Simulation summary

Q: What does r2SCAN give for Ba3Ga2Si3 in Cmcm?
A: The average imaginary part of the interband relative permittivity (800–2500 nm) is 21.

Q: What does r²SCAN+rVV10 give for CTa₂Te₂ in R3̄m, no. 166?
A: The average imaginary part of the interband relative permittivity (800–2500 nm) is 22.

Task: estimate the r2SCAN result for BCCoSc in P4/nmm, no. 129.
Answer: average imaginary part of the interband relative permittivity (800–2500 nm) 30

Q: What does r2SCAN give for AlSi₃Y₃ in Cmcm, no. 63?
A: The average imaginary part of the interband relative permittivity (800–2500 nm) is 19.

Q: What does r2SCAN give for B₂SiV₅ T2 phase?
A: The average imaginary part of the interband relative permittivity (800–2500 nm) is 42.

Q: What does r2SCAN give for Ag₃Bi₂Pd₄ in P3̄m1, no. 164?
A: The average imaginary part of the interband relative permittivity (800–2500 nm) is 30.

Task: estimate the r2SCAN result for AlSi₅Y₅ in Cmcm, no. 63.
Answer: average imaginary part of the interband relative permittivity (800–2500 nm) 22

Q: What does r2SCAN give for SiYZn in P6₃/mmc, no. 194?
A: The average imaginary part of the interband relative permittivity (800–2500 nm) is 8.1.

Q: What does r2SCAN give for Ca2ZnGe2 in C2/m?
A: The average imaginary part of the interband relative permittivity (800–2500 nm) is 13.

Q: What does r2SCAN give for Ag₈CuGa₂ in C2/m, no. 12?
A: The average imaginary part of the interband relative permittivity (800–2500 nm) is 37.

Q: What does r2SCAN give for ScAuAl2 in Cmcm?
A: The average imaginary part of the interband relative permittivity (800–2500 nm) is 28.

Q: What does r2SCAN give for UCo2Ge2 in I4/mmm?
A: The average imaginary part of the interband relative permittivity (800–2500 nm) is 24.

Task: estimate the r²SCAN+rVV10 result for NbTe₄W in Cm, no. 8.
Answer: average imaginary part of the interband relative permittivity (800–2500 nm) 15

Task: estimate the r2SCAN result for B₂CCo₂Tm in I4/mmm, no. 139.
Answer: average imaginary part of the interband relative permittivity (800–2500 nm) 34

Q: What does r2SCAN give for IrRhZr in P6₃/mmc, no. 194?
A: The average imaginary part of the interband relative permittivity (800–2500 nm) is 24.

Task: estimate the r²SCAN+rVV10 result for Te₄Zr₃ in C2/m, no. 12.
Answer: average imaginary part of the interband relative permittivity (800–2500 nm) 22

Q: What does r2SCAN give for BaGa₂Ge₂ in Cmcm, no. 63?
A: The average imaginary part of the interband relative permittivity (800–2500 nm) is 14.

Task: estimate the r2SCAN result for MgSc₂Zn₁₆ in R3m, no. 160.
Answer: average imaginary part of the interband relative permittivity (800–2500 nm) 49

Q: What does r2SCAN give for Bi₃Pd₁₂Y in P4/mmm, no. 123?
A: The average imaginary part of the interband relative permittivity (800–2500 nm) is 41.

Q: What does r2SCAN give for Au₄La₂MgSn₃ in P4̄m2, no. 115?
A: The average imaginary part of the interband relative permittivity (800–2500 nm) is 29.

Q: What does r2SCAN give for Au₉Ca₃Cu₂ in Immm, no. 71?
A: The average imaginary part of the interband relative permittivity (800–2500 nm) is 46.

Task: estimate the r2SCAN result for Co₂P₂Y in P4/nmm, no. 129.
Answer: average imaginary part of the interband relative permittivity (800–2500 nm) 23

Task: estimate the r2SCAN result for Pt₂RhW₂ in C2/m, no. 12.
Answer: average imaginary part of the interband relative permittivity (800–2500 nm) 59

Task: estimate the r2SCAN result for Ca₅MgZn₂ in I4/mcm, no. 140.
Answer: average imaginary part of the interband relative permittivity (800–2500 nm) 29

Task: estimate the r2SCAN result for AgIn₂Nb in P4/mmm, no. 123.
Answer: average imaginary part of the interband relative permittivity (800–2500 nm) 14

Q: What does r2SCAN give for Hf₃SbTa in C2/m, no. 12?
A: The average imaginary part of the interband relative permittivity (800–2500 nm) is 36.

Task: estimate the r2SCAN result for Mg₂Pt₅Sn in Pbam, no. 55.
Answer: average imaginary part of the interband relative permittivity (800–2500 nm) 45

Q: What does r2SCAN give for Au₂Cu₉Ge in P4/mmm, no. 123?
A: The average imaginary part of the interband relative permittivity (800–2500 nm) is 28.

Task: estimate the r²SCAN+rVV10 result for BaLaRh in R3̄m, no. 166.
Answer: average imaginary part of the interband relative permittivity (800–2500 nm) 26

Q: What does r2SCAN give for PdPt3Cu2 in Fddd?
A: The average imaginary part of the interband relative permittivity (800–2500 nm) is 79.

Q: What does r2SCAN give for CaAuSi2 in P21/m?
A: The average imaginary part of the interband relative permittivity (800–2500 nm) is 11.

Task: estimate the r2SCAN result for GePdSc in P6̄2m, no. 189.
Answer: average imaginary part of the interband relative permittivity (800–2500 nm) 20